Q: What does r²SCAN give for trigonal F₉Li₂Rb₃Rh [P-3m1, #164]?
A: The unit-cell volume (15 atoms) is 224.1 Å³.

Q: What does HSEsol+SOC give for orthorhombic PtW [Pmma, #51]?
A: The unit-cell volume is 59.26 Å³ and the number of atoms in the cell is 4.

Task: estimate the r²SCAN result for trigonal AgAuNiSn₂ [P3m1, #156].
Answer: unit-cell volume (5 atoms) 96.96 Å³

Task: estimate the r²SCAN+rVV10 result for monoclinic AgCdInPo₃ [Cm, #8].
Answer: unit-cell volume (12 atoms) 444.1 Å³ and volume per atom 37.01 Å³

Task: estimate the r²SCAN+D3(BJ) result for triclinic AgAlCCl₄O [P-1, #2].
Answer: unit-cell volume 384.4 Å³ and number of atoms in the cell 16

Q: What does rev-vdW-DF2 give for hexagonal BiSeBr (bismuth selenobromide) [P6₃mc, #186]?
A: The unit-cell volume is 190.0 Å³, the number of formula units Z is 2 and the volume per atom is 31.67 Å³.

Task: estimate the PET-OMat-S (machine-learned potential) result for trigonal CoFeMn [P3m1, #156].
Answer: unit-cell volume 30.91 Å³ and number of formula units Z 1

Task: estimate the MACE-MPA-0 (machine-learned potential) result for tetragonal AgCa₂IrN [P4/mmm, #123].
Answer: unit-cell volume (5 atoms) 97.93 Å³